Computed values

Calculations on Bi$_3$SY$_5$ (space group P6$_3$/mcm, No. 193) with r2SCAN+rVV10 yield a shear modulus of 43.8 GPa, a Young's modulus of 109 GPa, a Poisson ratio of 0.25, a density of 7.76 g/cm³, a hydrostatic bulk modulus of 71.6 GPa and a universal anisotropy index of 0.08.